Compound & Space group & Theory & Result & experiment \\
\hline
Ta$_2$MoRh intermetallic & Fm$\bar{3}$m, No. 225 & PBEsol + spin-orbit coupling & electron-phonon coupling strength 0.80; Σλ_ν/λ for the three lowest phonon branches (ν = 1–3) 47 %; superconducting critical temperature T$_c$ 6.2 K; anisotropic superconducting transition temperature 7.0 K; superconducting transition temperature from the McMillan formula 6.4 K; Allen–Dynes T$_c$ 6.7 K & - \\
Y$_3$RhZn$_2$ intermetallic & Cmmm, No. 65 & r²SCAN & electron-phonon coupling strength 0.39; Σλ_ν/λ for the three lowest phonon branches (ν = 1–3) 18 %; superconducting critical temperature T$_c$ 0.18 K; anisotropic superconducting transition temperature 0.21 K; superconducting transition temperature from the McMillan formula 0.21 K; Allen–Dynes T$_c$ 0.21 K & - \\
Ir & P6$_3$/mmc, No. 194 & PBEsol + spin-orbit coupling & electron-phonon coupling strength 0.46; Σλ_ν/λ for the three lowest phonon branches (ν = 1–3) 29 %; superconducting critical temperature T$_c$ 0.87 K; anisotropic superconducting transition temperature 0.93 K; superconducting transition temperature from the McMillan formula 0.96 K; Allen–Dynes T$_c$ 0.97 K & Ir (fcc, Fm-3m): superconducting temperature = 0.11 K; Ir (phase not stated): electron–phonon coupling constant = 0.34 (empirical, from tunnelling, Tc and specific heat) \\
A15 Nb$_3$Te & - & r²SCAN & electron-phonon coupling strength 0.62; Σλ_ν/λ for the three lowest phonon branches (ν = 1–3) 17 %; superconducting critical temperature T$_c$ 3.7 K; anisotropic superconducting transition temperature 3.9 K; superconducting transition temperature from the McMillan formula 4.0 K; Allen–Dynes T$_c$ 4.1 K & superconducting temperature = 2.5 K (A15) \\
NiRhAs (nickel rhodium arsenide) & P4/nmm, No. 129 & r²SCAN & electron-phonon coupling strength 0.12; Σλ_ν/λ for the three lowest phonon branches (ν = 1–3) 38 %; superconducting critical temperature T$_c$ 0.00 K; anisotropic superconducting transition temperature 0.00 K; renormalized Sommerfeld coefficient γ$_0$(1 + λ$_{ep}$) 1.1 mJ/(K² mol of formula units); density of states at the Fermi level for both spins 0.13 per eV per atom & - \\
CaZn$_2$AlSi (calcium zinc aluminum silicide) & Imm2, No. 44 & r²SCAN & electron-phonon coupling strength 0.27; Σλ_ν/λ for the three lowest phonon branches (ν = 1–3) 29 %; superconducting critical temperature T$_c$ 0.00 K; anisotropic superconducting transition temperature 0.00 K; renormalized Sommerfeld coefficient γ$_0$(1 + λ$_{ep}$) 3.2 mJ/(K² mol of formula units); density of states at the Fermi level for both spins 0.21 per eV per atom & - \\
ScTe (scandium telluride) & P6$_3$/mmc, No. 194 & r²SCAN & electron-phonon coupling strength 0.38; Σλ_ν/λ for the three lowest phonon branches (ν = 1–3) 23 %; superconducting critical temperature T$_c$ 0.14 K; anisotropic superconducting transition temperature 0.26 K; superconducting transition temperature from the McMillan formula 0.17 K; Allen–Dynes T$_c$ 0.17 K & - \\
RuDyAsO & P4/nmm, No. 129 & r²SCAN & electron-phonon coupling strength 0.21; Σλ_ν/λ for the three lowest phonon branches (ν = 1–3) 33 %; superconducting T$_c$ without 4f moments 0.00 K; anisotropic-gap critical temperature with the 4f electrons treated as non-magnetic 0.00 K; renormalized Sommerfeld coefficient γ$_0$(1 + λ$_{ep}$) 2.7 mJ/(K² mol of formula units); density of states at the Fermi level for both spins 0.23 per eV per atom & - \\